Calculated properties

r2SCAN predicts that interstitial H in NbGe [P213] (remark: with a doubt in its output) has a single-atom hydrogen binding energy in the host of 0.35 eV. r2SCAN gives a H interstitial in In8Sc7CaTe16 [C2/m, No. 12] a single-atom hydrogen binding energy in the host of -1.29 eV, a relaxation volume Ω_rel of an interstitial hydrogen atom of -9.0 Å^3 and a M_tot(host cell + one H atom) − M_tot(host cell) of 0.00 μ_B.